Calculated properties

BaCu6Te6S (P2) by DFT-r2SCAN -> free-carrier plasma frequency 0.43 eV, √⟨v_F²⟩ 2.71 ×10⁵ m/s, resistivity–mean free path product (ρλ) 775 ×10⁻¹⁶ Ω m², plasma frequency along the direction where it is lowest 0.30 eV, plasma frequency along the direction where it is highest 0.52 eV, resistivity–mean free path product along the best axis 566 ×10⁻¹⁶ Ω m²
LaAg4Al2 (I4/mmm) by DFT-r2SCAN -> free-carrier plasma frequency 4.59 eV, √⟨v_F²⟩ 6.21 ×10⁵ m/s, resistivity–mean free path product (ρλ) 15.6 ×10⁻¹⁶ Ω m², plasma frequency along the direction where it is lowest 4.51 eV, plasma frequency along the direction where it is highest 4.74 eV, resistivity–mean free path product along the best axis 14.4 ×10⁻¹⁶ Ω m²
NbTe4 (P4/mcc) by r2SCAN+rVV10 -> free-carrier plasma frequency 2.36 eV, √⟨v_F²⟩ 4.66 ×10⁵ m/s, resistivity–mean free path product (ρλ) 42.5 ×10⁻¹⁶ Ω m², plasma frequency along the direction where it is lowest 1.90 eV, plasma frequency along the direction where it is highest 3.08 eV, resistivity–mean free path product along the best axis 22.4 ×10⁻¹⁶ Ω m²
Sr5Au2Ga (I4/mcm) by DFT-r2SCAN -> free-carrier plasma frequency 2.21 eV, √⟨v_F²⟩ 3.24 ×10⁵ m/s, resistivity–mean free path product (ρλ) 34.7 ×10⁻¹⁶ Ω m², plasma frequency along the direction where it is lowest 2.05 eV, plasma frequency along the direction where it is highest 2.28 eV, resistivity–mean free path product along the best axis 32.2 ×10⁻¹⁶ Ω m²
CrNi7 (P4/mmm) by DFT-r2SCAN -> free-carrier plasma frequency 4.45 eV, √⟨v_F²⟩ 2.40 ×10⁵ m/s, resistivity–mean free path product (ρλ) 7.55 ×10⁻¹⁶ Ω m², plasma frequency along the direction where it is lowest 4.36 eV, plasma frequency along the direction where it is highest 4.49 eV, resistivity–mean free path product along the best axis 7.51 ×10⁻¹⁶ Ω m²
Hg2PaCl5 (I4/mmm) by r2SCAN+rVV10 -> free-carrier plasma frequency 2.47 eV, √⟨v_F²⟩ 2.50 ×10⁵ m/s, resistivity–mean free path product (ρλ) 79.3 ×10⁻¹⁶ Ω m², plasma frequency along the direction where it is lowest 0.14 eV, plasma frequency along the direction where it is highest 4.28 eV, resistivity–mean free path product along the best axis 27.8 ×10⁻¹⁶ Ω m²
Cr23C6-type Fe23B6 (Fm-3m) by DFT-r2SCAN -> free-carrier plasma frequency 2.60 eV, √⟨v_F²⟩ 2.39 ×10⁵ m/s, resistivity–mean free path product (ρλ) 21.9 ×10⁻¹⁶ Ω m², current spin polarisation P 62 %
Sc2MgAl (P4/mmm) by DFT-r2SCAN -> free-carrier plasma frequency 3.50 eV, √⟨v_F²⟩ 4.58 ×10⁵ m/s, resistivity–mean free path product (ρλ) 19.2 ×10⁻¹⁶ Ω m², plasma frequency along the direction where it is lowest 2.65 eV, plasma frequency along the direction where it is highest 3.86 eV, resistivity–mean free path product along the best axis 16.1 ×10⁻¹⁶ Ω m²
KCuPaS4 (P21/m) by DFT-r2SCAN -> free-carrier plasma frequency 2.52 eV, √⟨v_F²⟩ 7.03 ×10⁵ m/s, resistivity–mean free path product (ρλ) 54.2 ×10⁻¹⁶ Ω m², plasma frequency along the direction where it is lowest 0.06 eV, plasma frequency along the direction where it is highest 4.37 eV, resistivity–mean free path product along the best axis 18.1 ×10⁻¹⁶ Ω m²
MgInGa3 (P21/c) by DFT-r2SCAN -> free-carrier plasma frequency 4.80 eV, √⟨v_F²⟩ 7.72 ×10⁵ m/s, resistivity–mean free path product (ρλ) 17.6 ×10⁻¹⁶ Ω m², plasma frequency along the direction where it is lowest 3.70 eV, plasma frequency along the direction where it is highest 5.65 eV, resistivity–mean free path product along the best axis 13.3 ×10⁻¹⁶ Ω m²
Y10Ge3Bi3 (P-62m) by DFT-r2SCAN -> free-carrier plasma frequency 2.15 eV, √⟨v_F²⟩ 2.75 ×10⁵ m/s, resistivity–mean free path product (ρλ) 31.0 ×10⁻¹⁶ Ω m², plasma frequency along the direction where it is lowest 2.10 eV, plasma frequency along the direction where it is highest 2.25 eV, resistivity–mean free path product along the best axis 28.6 ×10⁻¹⁶ Ω m²
SrMgPd4Sb2 (R-3m) by DFT-r2SCAN -> free-carrier plasma frequency 4.41 eV, √⟨v_F²⟩ 6.05 ×10⁵ m/s, resistivity–mean free path product (ρλ) 17.2 ×10⁻¹⁶ Ω m², plasma frequency along the direction where it is lowest 1.61 eV, plasma frequency along the direction where it is highest 5.28 eV, resistivity–mean free path product along the best axis 12.6 ×10⁻¹⁶ Ω m²
Cd6RhO8 (Fm-3m) by DFT-r2SCAN -> free-carrier plasma frequency 1.00 eV, √⟨v_F²⟩ 1.60 ×10⁵ m/s, resistivity–mean free path product (ρλ) 81.3 ×10⁻¹⁶ Ω m², current spin polarisation P -99 %
Mg3Rh2Pt (Cmmm) by DFT-r2SCAN -> free-carrier plasma frequency 6.14 eV, √⟨v_F²⟩ 7.56 ×10⁵ m/s, resistivity–mean free path product (ρλ) 10.4 ×10⁻¹⁶ Ω m², plasma frequency along the direction where it is lowest 5.99 eV, plasma frequency along the direction where it is highest 6.36 eV, resistivity–mean free path product along the best axis 9.98 ×10⁻¹⁶ Ω m²
CuNi3Se8 (C2/m) by DFT-r2SCAN -> free-carrier plasma frequency 3.23 eV, √⟨v_F²⟩ 4.17 ×10⁵ m/s, resistivity–mean free path product (ρλ) 20.8 ×10⁻¹⁶ Ω m², plasma frequency along the direction where it is lowest 3.12 eV, plasma frequency along the direction where it is highest 3.39 eV, resistivity–mean free path product along the best axis 19.5 ×10⁻¹⁶ Ω m²
NiAs-type PtSn (P63/mmc) by DFT-r2SCAN -> free-carrier plasma frequency 7.44 eV, √⟨v_F²⟩ 11.2 ×10⁵ m/s, resistivity–mean free path product (ρλ) 10.2 ×10⁻¹⁶ Ω m², plasma frequency along the direction where it is lowest 5.94 eV, plasma frequency along the direction where it is highest 8.09 eV, resistivity–mean free path product along the best axis 8.64 ×10⁻¹⁶ Ω m²